First-principles data

4H-CSi, free holes
functional: HSE06 + spin-orbit coupling
thermopower at 300 K for a doping level of 1e+18 cm⁻³: 603 μV/K
thermopower at 300 K for a doping level of 1e+19 cm⁻³: 405 μV/K
thermopower at 300 K for a doping level of 1e+20 cm⁻³: 214 μV/K
thermopower at 300 K for a doping level of 1e+21 cm⁻³: 67 μV/K